Formula; Symmetry; Case; Method; Cubic-to-harmonic force ratio in percent at classical thermal displacements; % of heat-carrying phonon scattering from 4ph processes; Percentage contribution of tunneling to thermal conductivity
Ni3Ti-type TiPd₃; -; at 300 K; DFT-r2SCAN; 17; 7; 8
Cs₄ZrO₄; P2₁/c, no. 14; at 300 K; r2SCAN+rVV10; 21; 17; 46
CaAl₂As₂O₇; R32, no. 155; at 300 K; DFT-r2SCAN; 15; 10; 5
MgCo₂S₄; Fd-3m, no. 227; at 300 K; DFT-r2SCAN; 14; 4; 2
Bi₂O₂(SO₄); C2/c, no. 15; at 300 K; DFT-r2SCAN; 13; 18; 36
RhAsSe; P2₁3, no. 198; at 300 K; DFT-r2SCAN; 11; 5; 1
ZnGa2Se4; P-42m; at 600 K; DFT-r2SCAN; 25; 16; 3
Ca₂AlGeP; P2₁/m, no. 11; at 600 K; DFT-r2SCAN; 28; 25; 25